formula; symmetry; theory; remark; mixing energy relative to Bi4O7 and Sb4O7 in the P-1 structure [meV/atom]
triclinic Bi5Sb3O14; P-1; TPSS; doubtful: it includes the strain energy of another functional's geometry; -39.95